Computed values

crystal & space group & system & theory & remark & result \\
\hline
BaLa$_{4}$Mg$_{5}$ & P4/mmm & - & DFT-r2SCAN & - & elastic constant (C11) 39.9 GPa; elastic constant (C12) 23.0 GPa; elastic constant (C13) 24.1 GPa; elastic constant (C33) 37.0 GPa; elastic constant (C44) 29.7 GPa; elastic constant (C66) 32.9 GPa \\
Li4MoO5 & P-1 & - & DFT-r2SCAN & - & energy above hull 11 meV/atom; cohesive energy 4.90 eV/atom; density 3.85 g/cm³ \\
amorphous (Al$_{2}$O$_{3}$)$_{0.472}$(ZnO)$_{0.425}$(P$_{2}$O$_{5}$)$_{0.102}$ & - & - & r2SCAN with HSE06's shift & a learned potential made the glass & theoretical Tauc gap 4.529 eV; refractive index at 633 nm 1.667 \\
Ba$_{2}$In$_{4}$Ga$_{3}$Sn & P$\bar{4}$m2 & - & DFT-r2SCAN & - & volume 27.6 Å³/atom \\
Sr$_{2}$Ir$_{2}$Si & C2/c & - & DFT-r2SCAN & - & shear modulus 35.4 GPa; Young's modulus 94.2 GPa; Poisson ratio 0.33; density 8.76 g/cm³; hydrostatic bulk modulus 89.9 GPa; universal anisotropy index 0.40 \\
V4Co2Si5 & Ibam & - & DFT-r2SCAN & - & mean Bader charge (V) 0.88 e; mean Bader charge (Co) -0.45 e; mean Bader charge (Si) -0.53 e \\
NH$_{4}$Ge$_{3}$O$_{4}$(BO$_{4}$) & P$\bar{1}$ & holes in the valence band & HSE06 + SOC & The holes are so heavy that they may hop rather than move in bands, which the calculation assumes & highest power factor over relaxation time (300 K) 2.3 ×10¹⁰ W/(m K² s); highest power factor over relaxation time (600 K) 1.7 ×10¹⁰ W/(m K² s); highest power factor over relaxation time (900 K) 1.5 ×10¹⁰ W/(m K² s) \\
TaW$_{2}$Cu & Fm$\bar{3}$m & - & PET-MAD-S 1.6 (machine-learned potential) & - & energy of formation 0.47 eV/atom \\
Hf$_{2}$ZrVO$_{8}$ & P$\bar{4}$2m & - & DFT-r2SCAN & - & net moment 0.08 μB/atom \\
Zr$_{4}$AgIn$_{3}$ & P4/mmm & - & optPBE-vdW & - & energy of formation -0.24 eV/atom \\
Mg$_{3}$Fe$_{2}$O$_{7}$ & Cmc2$_{1}$ & - & r2SCAN+U & without LO-TO splitting & top optical phonon 657 cm-1 \\
Ag(111)/ZnO(10$\bar{1}$0) stack & - & - & r2SCAN+rVV10 & this method failed a lab check: a work of adhesion's change between two substrates & work of separation 1.26 J/m²; work of adhesion (at most twice the metal's surface energy) 1.26 J/m²; contact angle 88.9 degrees \\
BeTa$_{2}$SiO$_{8}$ & I$\bar{4}$m2 & temperature: 300 & DFT-r2SCAN & - & lattice thermal conductivity in its best direction at 300 K by the Boltzmann equation in r2SCAN 15.03 W/(m K); mean lattice thermal conductivity with one isotope of each element at 300 K by the Boltzmann equation in r2SCAN 14.22 W/(m K); share of the heat-carrying phonons' scattering that is by four-phonon collisions at 300 K by the Boltzmann equation in r2SCAN 3.9 %; free path beyond which half of the heat is carried at 300 K by the Boltzmann equation in r2SCAN 60.7 nm; lattice thermal conductivity along a at 300 K by the Boltzmann equation in r2SCAN 15.03 W/(m K); lattice thermal conductivity along b at 300 K by the Boltzmann equation in r2SCAN 15.03 W/(m K) \\
R-3m KNdS2(10-14) on P63mc BeO(10-10) & - & - & r2SCAN+rVV10 with HSE06 band edges & 4f levels left out & valence offset (film less substrate) 2.33 eV; conduction offset (film less substrate) -4.19 eV \\
AlTiN$_{2}$ (100) surface & P4/mmm & terminated by half a plane of AlN over TiN & DFT-r2SCAN & - & tensile surface stress averaged over directions 0.6 N/m \\
cubic Cr$_4$Mn$_3$CeO$_{12}$ & Im-3 & - & r2SCAN+U & - & electron density of states mass 7.4 m_e; effective density of conduction states at 300 K 5e+20 per cm³; distance to the next conduction band of its spin 0.00 eV; distance to the conduction bottom of the other spin 0.94 eV; hole mass 20 m_e; hole density of states mass 7.4 m_e \\
Na$_{3}$Ca$_{3}$GaP$_{4}$ & P6$_{3}$mc & - & DFT-r2SCAN & signs depend on the cell's orientation & Pockels coefficient (r13) 2.58 pm/V; Pockels coefficient (r33) -2.37 pm/V; Pockels coefficient (r51) 1.98 pm/V \\
I4$_{1}$/amd TiO$_{2}$(101) on top of R$\bar{3}$c Ba$_{3}$W$_{2}$O$_{9}$(01$\bar{1}$2) & - & - & r2SCAN+rVV10 & - & work of separation 0.62 J/m²; shortest distance across 2.00 Å; interface dipole 1.08 eV \\
Mg$_{2}$Ru$_{3}$In & Cmmm & - & WC & - & volume 15.6 Å³/atom \\
Hg$_{6}$Ge$_{2}$O$_{7}$ & C2/m & - & DFT-r2SCAN & - & distance to the next valence band 0.19 eV \\
Ti$_{2}$VO$_{5}$ & Cmcm & - & r2SCAN+U & - & elastic constant (C11) 334 GPa; elastic constant (C12) 166 GPa; elastic constant (C13) 125 GPa; elastic constant (C22) 299 GPa; elastic constant (C23) 117 GPa; elastic constant (C33) 280 GPa \\
Pd(111)/ZrSi$_{2}$(111) stack & - & - & r2SCAN+rVV10 & this method failed its lab check & work of separation 4.12 J/m²; work of adhesion (at most twice the metal's surface energy) 3.78 J/m²; contact angle 0 degrees \\
NiTa3Nb2N6 & P-6m2 & - & DFT-r2SCAN & - & volume 11.1 Å³/atom \\
La2Co3Si5 & Ibam & - & DFT-r2SCAN & - & field gradient Vzz (La) 4.23 ×10²¹ V/m²; field gradient's asymmetry (La) 0.35; quadrupole coupling size (La) 21.1 MHz; highest NQR line (La) 4.46 MHz \\
Ag$_{4}$Br (010) surface & Cmcm & - & r2SCAN+rVV10 & - & work function 5.60 eV \\
DyCuW$_{2}$O$_{8}$ & P$\bar{1}$ & - & DFT-r2SCAN & - & electron mass (at 18° from [011]) 1.1 m_e; electron mass (at 18° from c) 1.5 m_e; electron mass (at 6° from the normal to the bc plane) 6.2 m_e \\
CdMg$_{4}$S$_{4}$Se & I$\bar{4}$m2 & - & DFT-PBEsol & doubtful & hole mass (harmonic mean over directions) 0.580 m_e \\
Y$_{3}$Rh$_{9}$Si$_{2}$Bi$_{3}$ & P$\bar{6}$2m & - & DFT-r2SCAN & - & unscreened plasma energy of free electrons 3.44 eV; least unscreened plasma energy over polarisations 1.45 eV; lowest plasmon 17.76 eV; plasmonic quality −ε1/ε2 at 633 nm 0.03; sunlight absorbed by an opaque piece 43 %; daylight through a 10 nm film 24 % \\
B2 IrAl & - & +1.5% uniaxial strain along [001] & DFT-HSE06 & - & theoretical band gap 0.00 eV \\
Mo$_{2}$H & I4$_{1}$/amd & - & DFT-r2SCAN & - & density of states within about 0.4 eV of the Fermi level 0.696 states/eV per atom \\
orthorhombic Sb$_{2}$Se$_{3}$ (100) surface & - & terminated by Se over Sb & r2SCAN+rVV10 & - & outer atoms move out from slab middle (Se) 0.09 Å \\
SrPbSCl$_{2}$ & P2/m & on the lattice of SrCaSCl2 & SOGGA11-X & - & theoretical smallest direct gap 4.593 eV \\